Simulation summary

Na4Sm3TmS8 [R-3m, No. 166]
functional: r²SCAN
formation energy: -2.12 eV per atom

Mg4Co [I4/m, No. 87]
functional: EAM (force field)
shear modulus (Hill average): 13.19 GPa
Young's modulus (Hill average): 36.32 GPa
elastic constant C11: 76.17 GPa
elastic constant C12: 25.67 GPa
elastic constant C13: 42.76 GPa
elastic constant C33: 68.31 GPa